Calculated properties

formula	space group	method	remark	result
K₄IrO₃Te	P4₂/mmc	r²SCAN	-	total magnetic moment 0.00 μB/formula unit
NiPd3AuCdAl3	Amm2	r²SCAN	-	total spin moment per formula unit 0.00 μB
strontium vanadium oxide Sr₂VO₄	P2₁/c	r²SCAN+U	-	M_tot per f.u. 0.00 μB
Sc₃CoRh₂Pt₆ intermetallic	C2/m	BEEF-vdW	another spin order may be lower	magnetic moment 2.13 μB/formula unit
lithium nickel oxide LiNi₂O₄	Imma	r²SCAN+U	-	magnetic moment 1.00 μB per formula unit
BaCdTi2O6	R3	r²SCAN	-	magnetic moment per formula unit 0.00 μB
In3WN5	I-42d	r²SCAN	-	total spin moment 0.00 μB per formula unit
niobium nickel antimonide Nb₃Ni₅Sb₅	C2	GGA-PBE	-	total spin moment 0.00 μB/formula unit
calcium gold nitride Ca₂AuN	Cmcm	r²SCAN	-	net moment 0.00 μB/formula unit
BiAl(BO₃)₂	R-3	r²SCAN	-	net magnetic moment 0.00 μB per formula unit
B2 NiMn	-	DFT-LDA	-	magnetic moment 4.28 μB per formula unit
HfTiBr₅I	Cm	HSE12s	another spin order may be lower	total magnetic moment 2.0 μB/formula unit
Al₂GeC	P6₃/mmc	r²SCAN	-	M_tot 0.00 μB per formula unit
IrCo₂NiAl₄ intermetallic	R-3m	PBEsol+SOC	other calculations of this phase find no net moment	net magnetic moment 1.35 μB per formula unit
Fe7Co5PtNi	P4mm	OFR2	another spin order may be lower	net moment per formula unit 30.09 μB
copper fluoride CuF₃	C2/m	LDA+U	other calculations of this phase find no net moment	total spin moment per formula unit 2.0 μB
Cr₂MoMn intermetallic	R-3m	SCAN+rVV10	doubtful; another spin order may be lower	total magnetic moment per formula unit 0.62 μB
rhombohedral Lu₆MoO₁₂	-	r²SCAN	-	total magnetic moment per formula unit 0.00 μB
LiCaF3	R3c	r²SCAN	-	total spin moment per formula unit 0.00 μB
Co₃Sn₇ intermetallic	Im-3m	r²SCAN	-	total spin moment 0.00 μB per formula unit
lithium chromium selenide LiCrSe₂	R-3m	r²SCAN+rVV10	other calculations of this phase find no net moment	net magnetic moment 3.0 μB/formula unit
potassium phosphide K₂P₃	Fmmm	r²SCAN+rVV10	-	total spin moment per formula unit 0.00 μB
sodium gold scandium oxide Na₆AuSc₅O₁₂	P-1	r²SCAN	-	total spin moment per formula unit 0.00 μB
BaMnPbBi intermetallic	Imm2	vdW-DF-cx	-	total magnetic moment per formula unit 0.04 μB